Computed values

Q: What does DFT-r2SCAN give for trigonal ordered Cs0.5Li1.5ZnSe2 (P-3m1)?
A: The unit cell volume (10 atoms) is 225.7 Å³.

Task: estimate the DFT-r2SCAN result for Co5Al (Amm2).
Answer: unit cell volume 133.1 Å³ and number of atoms in the cell 12

Q: What does DFT-PBEsol give for tetragonal ErFeGa5 (P4/mmm)?
A: The volume of the unit cell (Z = 1) is 115.1 Å³.

Task: estimate the r²SCAN+U result for monoclinic TlAl7Cr7GeSb8O48 (C2).
Answer: cell volume 1463 Å³ and number of formula units Z 2

Q: What does DFT-PBEsol give for monoclinic La2Zn3In5 (C2)?
A: The unit cell volume is 469.1 Å³ and the number of atoms in the cell is 20.

Task: estimate the N12 result for CoGaSn (F-43m).
Answer: cell volume V 199.3 Å³ and number of formula units Z 4

Task: estimate the r²SCAN+rVV10 result for rhombohedral Ge2P2S6 (R-3).
Answer: volume of the conventional unit cell (hexagonal axes) 665.1 Å³ and number of formula units Z 3

Q: What does DFT-PBEsol give for BaS2 (I4/mmm)?
A: The volume of the unit cell is 163.6 Å³ and the number of formula units Z is 2.

Q: What does PET-OMat-S (machine-learned potential) give for tetragonal Ir2CoNiAl4 (P4/mmm)?
A: The volume of the unit cell (8 atoms) is 103.5 Å³.

Task: estimate the DFT-r2SCAN result for orthorhombic Ca2Pt2Cd (Immm).
Answer: cell volume V 222.3 Å³, number of formula units Z 2 and volume per atom 22.23 Å³

Q: What does DFT (LDA) give for hexagonal WSSe (P-6m2)?
A: The unit-cell volume is 110.1 Å³, the number of atoms in the cell is 6 and the volume per atom is 18.35 Å³.

Task: estimate the rev-vdW-DF2 result for hexagonal AlBP2 (P-62m).
Answer: unit cell volume 220.1 Å³ and number of formula units Z 3

Q: What does DFT-r2SCAN give for monoclinic In4Ga3Sn (Pc)?
A: The unit cell volume (16 atoms) is 382.2 Å³.

Task: estimate the MACE-MPA-0 (machine-learned potential) result for rhombohedral NaZr2AsTe2 (R-3m).
Answer: volume of the conventional unit cell (hexagonal axes) 458.2 Å³ and number of atoms in the cell 18

Task: estimate the r²SCAN+U result for monoclinic YMn6AlO9 (Cm).
Answer: unit-cell volume 437.9 Å³, number of formula units Z 2 and volume per atom 12.88 Å³

Q: What does DFT-r2SCAN give for NaCdZn2F8 (I-4)?
A: The volume of the unit cell is 296.2 Å³, the number of formula units Z is 2 and the volume per atom is 12.34 Å³.